First-principles data

[DFT (r2SCAN)] Li₄Sr₃Ge₂N₆ (space group #12), at 600 K: frequency at 50% cumulative lattice thermal conductivity = 72 cm-1, frequency at 90% cumulative lattice thermal conductivity = 376 cm-1
[DFT (r2SCAN)] samarium scandium oxide (SmScO₃) (space group #62), at 300 K: frequency at 50% cumulative lattice thermal conductivity = 58 cm-1, frequency at 90% cumulative lattice thermal conductivity = 250 cm-1
[r²SCAN+rVV10] AmOBr (space group #129), at 600 K: frequency at 50% cumulative lattice thermal conductivity = 56 cm-1, frequency at 90% cumulative lattice thermal conductivity = 350 cm-1
[DFT (r2SCAN)] ErMoO₄F (space group #14), at 600 K: frequency at 50% cumulative lattice thermal conductivity = 48 cm-1, frequency at 90% cumulative lattice thermal conductivity = 761 cm-1
[DFT (r2SCAN)] La3GaOS5 (space group Pnma), at 600 K: frequency at 50% cumulative lattice thermal conductivity = 45 cm-1, frequency at 90% cumulative lattice thermal conductivity = 136 cm-1
[r²SCAN+U] zinc nickel oxide (ZnNiO₂) (space group #166), at 300 K: frequency at 50% cumulative lattice thermal conductivity = 90 cm-1, frequency at 90% cumulative lattice thermal conductivity = 248 cm-1
[DFT (r2SCAN)] YOF (space group #62), at 600 K: frequency at 50% cumulative lattice thermal conductivity = 98 cm-1, frequency at 90% cumulative lattice thermal conductivity = 412 cm-1
[DFT (r2SCAN)] CuAlF6 (space group R-3), at 600 K: frequency at 50% cumulative lattice thermal conductivity = 96 cm-1, frequency at 90% cumulative lattice thermal conductivity = 277 cm-1
[r²SCAN+rVV10] barium manganese sulfide (BaMnS₂) (space group #63), at 300 K: frequency at 50% cumulative lattice thermal conductivity = 54 cm-1, frequency at 90% cumulative lattice thermal conductivity = 177 cm-1
[DFT (r2SCAN)] scandium niobium oxide (ScNbO₄) (space group #30), at 600 K: frequency at 50% cumulative lattice thermal conductivity = 83 cm-1, frequency at 90% cumulative lattice thermal conductivity = 263 cm-1
[DFT (r2SCAN)] LaAgOSe (space group #129), at 300 K: frequency at 50% cumulative lattice thermal conductivity = 113 cm-1, frequency at 90% cumulative lattice thermal conductivity = 377 cm-1
[DFT (r2SCAN)] Mg2MnCr3S8 (space group R-3m), at 600 K: frequency at 50% cumulative lattice thermal conductivity = 54 cm-1, frequency at 90% cumulative lattice thermal conductivity = 166 cm-1
[DFT (r2SCAN)] copper magnesium indium sulfide (CuMg₂InS₄) (space group #121), at 600 K: frequency at 50% cumulative lattice thermal conductivity = 41 cm-1, frequency at 90% cumulative lattice thermal conductivity = 120 cm-1
[DFT (r2SCAN)] Sr₂TbCu₂GaO₇ (space group #46), at 300 K: frequency at 50% cumulative lattice thermal conductivity = 63 cm-1, frequency at 90% cumulative lattice thermal conductivity = 312 cm-1
[DFT (r2SCAN)] KNaSmTaO₅ (space group #129), at 300 K: frequency at 50% cumulative lattice thermal conductivity = 46 cm-1, frequency at 90% cumulative lattice thermal conductivity = 256 cm-1
[r²SCAN+rVV10] MgSb₂Te₄ (space group #166), at 300 K: frequency at 50% cumulative lattice thermal conductivity = 37 cm-1, frequency at 90% cumulative lattice thermal conductivity = 83 cm-1
[r²SCAN+rVV10] La₃AgGeTe₇ (space group #173), at 300 K: frequency at 50% cumulative lattice thermal conductivity = 25 cm-1, frequency at 90% cumulative lattice thermal conductivity = 64 cm-1
[r²SCAN+U] CsCrP₂O₇ (space group #14), at 600 K: frequency at 50% cumulative lattice thermal conductivity = 73 cm-1, frequency at 90% cumulative lattice thermal conductivity = 477 cm-1
[DFT (r2SCAN)] barium magnesium fluoride (Ba₂Mg₃F₁₀) (space group #12), at 300 K: frequency at 50% cumulative lattice thermal conductivity = 44 cm-1, frequency at 90% cumulative lattice thermal conductivity = 298 cm-1
[r²SCAN+rVV10] wurtzite InSb (space group P63mc), at 300 K: frequency at 50% cumulative lattice thermal conductivity = 33 cm-1, frequency at 90% cumulative lattice thermal conductivity = 74 cm-1
[r²SCAN+rVV10] Cu2CdGeTe2Se2 (space group Fmm2), at 300 K: frequency at 50% cumulative lattice thermal conductivity = 26 cm-1, frequency at 90% cumulative lattice thermal conductivity = 70 cm-1
[DFT (r2SCAN)] Ca₂CuO₂F₂ (space group #139), at 300 K: frequency at 50% cumulative lattice thermal conductivity = 118 cm-1, frequency at 90% cumulative lattice thermal conductivity = 285 cm-1
[DFT (r2SCAN)] Mg2VN3 (space group Cmc21), at 300 K: frequency at 50% cumulative lattice thermal conductivity = 110 cm-1, frequency at 90% cumulative lattice thermal conductivity = 263 cm-1
[DFT (r2SCAN)] manganese germanide (Mn₅Ge₃) (space group #193), at 600 K: frequency at 50% cumulative lattice thermal conductivity = 86 cm-1, frequency at 90% cumulative lattice thermal conductivity = 231 cm-1